{"formula": "AuCd", "sg": "Pmma", "case": "on the lattice of MgCd", "xc": "AM05", "average DOS within approximately ±0.4 eV of the Fermi level [states/eV per atom]": 0.305}
{"formula": "CsCl-type AlRh", "xc": "WC", "average DOS within approximately ±0.4 eV of the Fermi level [states/eV per atom]": 0.322}
{"formula": "Cs2KI3 (cesium potassium iodide)", "sg": "C2/m", "xc": "HSEsol", "mean atomic volume [Å³ per atom]": 51.8}
{"formula": "ordered Rb0.5K0.5VH3", "sg": "P-6m2", "xc": "r2SCAN+rVV10", "density [g/cm^3]": 2.58, "E_coh [eV per atom]": 2.90}
{"formula": "Sr2Si2I", "sg": "P6_3/mmc", "xc": "r2SCAN+rVV10", "net spin moment [μB/atom]": 0.00}
{"formula": "Li2FeS2O8", "sg": "C2", "xc": "r2SCAN meta-GGA", "mean atomic volume [Å³ per atom]": 11.0}
{"formula": "Na2RuNbO6", "sg": "R-3", "xc": "r2SCAN meta-GGA", "formation energy per atom [eV per atom]": -2.05}
{"formula": "ordered Ba0.5Ca0.5F2", "sg": "Cmc2_1", "xc": "r2SCAN meta-GGA", "net spin moment [μB/atom]": 0.00}
{"formula": "hexagonal close-packed Y", "xc": "GGA-PBEsol", "remark": "without LO-TO splitting", "highest-frequency Γ mode without LO–TO splitting [cm⁻¹]": 153}
{"formula": "RuOs4Ir4 intermetallic", "sg": "I4/mmm", "xc": "GGA-PBE", "density [g/cm^3]": 21.00, "energy relative to competing phases [meV per atom]": 39, "E_coh [eV per atom]": 7.73, "density of states at the Fermi level [per eV per atom]": 0.80}
{"formula": "Rb2FeF5 (rubidium iron fluoride)", "sg": "P4/mmm", "xc": "r2SCAN+U", "net spin moment [μB/atom]": 0.00}
{"formula": "LiLa3Sb2Te3", "sg": "P63/mcm", "xc": "GGA-PBE", "net spin moment [μB/atom]": 0.00}
{"formula": "HfNi2 intermetallic", "sg": "Fd-3m", "case": "same cell size and shape as YNi2", "xc": "GGA-PBEsol", "average distance from each atom to its closest neighbor [angstrom]": 2.642, "average Hf-site bond length (16 nearest neighbors) [angstrom]": 2.962}
{"formula": "NaCl-type LuSe", "xc": "GGA-PBE", "density [g/cm^3]": 9.41, "energy relative to competing phases [meV per atom]": -14, "E_coh [eV per atom]": 4.92, "density of states at the Fermi level [per eV per atom]": 0.50}
{"formula": "ZnSiN2", "sg": "P3m1", "case": "(11-20) surface, 9.1 Å slab", "xc": "HSE06@PBE", "calculated lowest direct bandgap [eV]": 2.522}
{"formula": "Y2Cu2In intermetallic", "sg": "P4/mbm", "xc": "r2SCAN meta-GGA", "bulk modulus B0 [GPa]": 77}